First-principles data

At the DFT (LDA) level, the (110) surface plane of anatase-type ZrO2 (5.7-Å-thick slab) shows a surface energy of 1.67 J/m². When ZrO2 (amorphous) is measured, the mean surface energy is 0.5 J/m² (surface in air, drop solution calorimetry).
At the r2SCAN+rVV10 level, the (001) surface plane of Bi2O2Se [I4/mmm, No. 139] (remark: may be polar) shows a surface energy of 1.67 J/m².
At the DFT-PBEsol level, the (111) surface of AuCu3-type YSn3 [Pm-3m] (5.4 Å film) shows a surface energy of 0.64 J/m².
At the DFT-PBE level, the (0001) surface plane of LiC2 [P6/mmm, No. 191] (remark: perhaps lowered by a distortion) shows a surface energy of 0.23 J/m².